Computed values

interfacial boron impurity on silicon lattice sites, TaSi2(10-10) on Si(001), incorporated dose: 1.12x10^14 at/cm2 by HSE06 hybrid DFT (remark: a nearly equal site gives another shift; this method puts another site lower; an idealized interface; the same calculation in r2SCAN failed its lab check) → ΔΦ_Bn (doped − undoped) 0.26 eV
S in place of Ge at the interface of TiGe2(010) on Ge(001), 1.24×10¹⁴ per cm² by r2SCAN meta-GGA (remark: the Fermi level reaches a band edge; an idealized interface; this method failed its lab check) → ΔΦ_Bn (doped − undoped) 0.02 eV
O_i at the WSi2(110)/Si(111) interface, incorporated dose: 0.49x10^14 at/cm2 by r2SCAN meta-GGA (remark: another sort of site lies lower; an idealized interface; this method failed its lab check) → ΔΦ_Bn (doped − undoped) -0.06 eV